First-principles data

AM05 gives the vanadium iron bismuth arsenide V₂Fe₂BiAs (#115) a conventional cell volume of 90.11 Å³ and a number of formula units Z of 1.

r²SCAN gives Y₂ScZn₃ intermetallic (#123) a conventional cell volume (Z = 1) of 127.3 Å³.

r²SCAN predicts that the silver lead vanadium oxide Ag₂PbVO₄ (#187) has a conventional cell volume of 127.0 Å³ and a number of atoms in the cell of 8.

BLYP gives the tantalum tin oxide Ta₂SnO₆ (#12) a conventional cell volume (Z = 2) of 276.8 Å³ and a volume per atom of 15.38 Å³.

PW91 predicts that PtCu₂Al intermetallic (#225) has a conventional cell volume of 216.9 Å³ and a number of formula units Z of 4.

r²SCAN gives Ta5WMn4 (P4/mmm) a conventional cell volume (Z = 1) of 147.2 Å³ and a volume per atom of 14.72 Å³.

PBEsol predicts that zinc blende aluminum nitride has a conventional cell volume of 84.47 Å³, a number of formula units Z of 4 and a volume per atom of 10.56 Å³.

r²SCAN predicts that Ba2YIrO6 (Fm-3m) has a conventional cell volume of 583.6 Å³ and a number of atoms in the cell of 40.